crystal & space group & method & result \\
\hline
ZnInPS & R3m, rhombohedral & DFT-r2SCAN & volume per atom 23 Å3/atom \\
Nb$_3$Ge/Si(001) & - & DFT-r2SCAN & interfacial energy γ 0.59 J m-2 \\